Computed values

At the DD-RSH-CAM level, O vacancy in Mg6CdZnO8 [P4/mmm] (site 2f at 0 0.5 0) (remark: further charges may be stable) shows a (2+/+) CTL above the VBM of 1.71 eV, a (2+/+) CTL below the CBM of 2.89 eV, a (+/0) CTL above the VBM of 2.02 eV and a (+/0) CTL below the CBM of 2.58 eV.

According to HSE06, magnesium on the copper site in CuBO2 [I-42d, No. 122] has a (+/0) CTL above the VBM of 2.84 eV and a (+/0) CTL below the CBM of 0.07 eV.

At the r²SCAN+rVV10 with HSE06 band edges level, a native platinum interstitial in PtO2 [P6_3mc, No. 186] (remark: further charges may be stable) shows a (2+/+) CTL above the VBM of 1.05 eV, a (2+/+) CTL below the CBM of 1.99 eV, a (+/0) CTL above the VBM of 2.05 eV and a (+/0) CTL below the CBM of 0.99 eV.

According to HSE06, a barium-site vacancy in ordered Ba0.25Sr0.75O [Cmmm, No. 65] (remark: further charges may be stable) has a (-/2-) CTL above the VBM of 0.67 eV and a (-/2-) CTL below the CBM of 3.50 eV.

At the DD-RSH-CAM level, O vacancy in Sr6YRh(BO3)6 [R-3] (site 18f at 0.01 0.26 0.19) (remark: further charges may be stable) shows a (2+/+) CTL above the VBM of 3.60 eV, a (2+/+) CTL below the CBM of 3.35 eV, a (+/0) CTL above the VBM of 6.30 eV and a (+/0) CTL below the CBM of 0.65 eV.

At the DD-RSH-CAM level, a selenium-site vacancy in ordered SrSe0.75S0.25 [R-3m, No. 166] (multiplicity 6, Wyckoff letter c, fractional position 0, 0, 0.25) (remark: further charges may be stable) shows a (2+/+) CTL above the VBM of 1.97 eV, a (2+/+) CTL below the CBM of 1.81 eV, a (+/0) CTL above the VBM of 3.06 eV and a (+/0) CTL below the CBM of 0.72 eV.

According to HSE06, antisite bismuth on the titanium sublattice in alpha-Bi2Ti4O11 (8f site at (0.15, 0.26, 0.02)) has a (+/-) CTL above the VBM of 1.91 eV and a (+/-) CTL below the CBM of 1.68 eV.

According to DD-RSH-CAM, aluminum on the silicon site in ordered Ge0.5Si0.5O2 [P3_121, No. 152] (remark: further charges may be stable) has a (0/-) CTL above the VBM of 3.51 eV and a (0/-) CTL below the CBM of 5.82 eV.

At the r²SCAN with HSE06 band edges level, a substitutional hafnium dopant in Ge (remark: further charges may be stable) shows a (0/-) CTL above the VBM of 0.71 eV and a (0/-) CTL below the CBM of 0.05 eV.

According to r²SCAN+rVV10 with HSE06 band edges, a hydrogen interstitial in Ta6O13(TeO3)2 [P6_3/m, No. 176] (remark: further charges may be stable) has a (+/-) CTL above the VBM of 3.55 eV and a (+/-) CTL below the CBM of 0.78 eV.

According to HSE06, Al on Ti's site in CsNaTiO3 [Cmcm] has a (+/0) CTL above the VBM of 1.06 eV, a (+/0) CTL below the CBM of 4.10 eV, a (0/-) CTL above the VBM of 1.63 eV and a (0/-) CTL below the CBM of 3.53 eV.

According to DD-RSH-CAM, a chlorine-site vacancy in Rb2PtCl6 [Fm-3m, No. 225] has a (+/0) CTL above the VBM of 1.91 eV, a (+/0) CTL below the CBM of 2.97 eV, a (0/-) CTL above the VBM of 4.09 eV and a (0/-) CTL below the CBM of 0.79 eV.

According to DD-RSH-CAM, an iodine-site vacancy in Mg8B5N10I [Imma, No. 74] has a (+/0) CTL above the VBM of 4.07 eV, a (+/0) CTL below the CBM of 1.30 eV, a (0/-) CTL above the VBM of 4.91 eV and a (0/-) CTL below the CBM of 0.45 eV.

According to r²SCAN with HSE06 band edges, interstitial H in CdZn4Se5 [I-4m2] has a (+/-) CTL above the VBM of 1.62 eV and a (+/-) CTL below the CBM of 0.50 eV.

At the HSE06 level, antisite zinc on the silver sublattice in Ag2ZnSnS4 [I-4, No. 82] (2a (0, 0, 0)) shows a (+/0) CTL above the VBM of 1.61 eV and a (+/0) CTL below the CBM of 0.03 eV.

According to r2SCAN, interstitial N in amorphous La2Si2O7 (mean over sites) (remark: the same calculation in HSE06 failed its lab check; a learned potential made the glass) has a (-/3-) CTL above the VBM of 2.39 eV and a (0/3-) CTL above the VBM of 2.34 eV.

According to r²SCAN with HSE06 band edges, a tungsten-site vacancy in monoclinic WO3 [P2_1/c, No. 14] (4e site (0.47, 0.53, 0.72)) has a (-/2-) CTL above the VBM of 1.88 eV, a (-/2-) CTL below the CBM of 1.02 eV, a (2-/6-) CTL above the VBM of 2.11 eV and a (2-/6-) CTL below the CBM of 0.79 eV.

According to HSE06, a barium-site vacancy in BaY4Si5O17 [P2_1/m, No. 11] (remark: further charges may be stable) has a (2+/+) CTL above the VBM of 1.05 eV, a (2+/+) CTL below the CBM of 5.59 eV, a (+/2-) CTL above the VBM of 1.26 eV and a (+/2-) CTL below the CBM of 5.38 eV.

At the HSE06 level, Nb on Hf's site in SrHfO3 [Pnma] shows a (+/0) CTL above the VBM of 4.18 eV, a (+/0) CTL below the CBM of 1.68 eV, a (0/-) CTL above the VBM of 4.74 eV, a (0/-) CTL below the CBM of 1.11 eV, a (-/2-) CTL above the VBM of 5.39 eV and a (-/2-) CTL below the CBM of 0.46 eV.

According to DD-RSH-CAM, an oxygen-site vacancy in TiSnO3 [I4/m, No. 87] (8h site at (0.05, 0.76, 0)) (remark: further charges may be stable; By its imaginary polar vibration the perfect crystal would distort at 0 K, and these numbers are for the undistorted form) has a (+/0) CTL above the VBM of 2.75 eV.

At the r²SCAN with HSE06 band edges level, an yttrium-site vacancy in SrY2O4 [Fd-3m, No. 227] shows a (+/0) CTL above the VBM of 0.95 eV, a (+/0) CTL below the CBM of 4.33 eV, a (2-/3-) CTL above the VBM of 1.88 eV and a (2-/3-) CTL below the CBM of 3.39 eV.

According to HSE06, sulfur on the fluorine site in Ca5(BO3)3F [Cm, No. 8] (remark: further charges may be stable) has a (+/-) CTL above the VBM of 1.73 eV and a (+/-) CTL below the CBM of 4.31 eV.

According to HSE06, indium on the gallium site next to iron on the gallium site in β-Ga2O3 [C2/m, No. 12] has a (+/0) CTL above the VBM of 0.68 eV, a (+/0) CTL below the CBM of 3.50 eV, a (0/-) CTL above the VBM of 3.77 eV and a (0/-) CTL below the CBM of 0.41 eV.

According to HSE06, sulfur on the oxygen site in ZnC6H2O4N2·2H2O [P-1, No. 2] (site multiplicity 2, Wyckoff letter i, coordinates 0.34, 0.63, 0.32) has a (+/0) CTL above the VBM of 0.78 eV and a (+/0) CTL below the CBM of 2.82 eV.